{"formula": "orthorhombic rhodium silicide", "xc": "r²SCAN", "a-axis CTE at 300 K [×10⁻⁶ K⁻¹]": 5.9}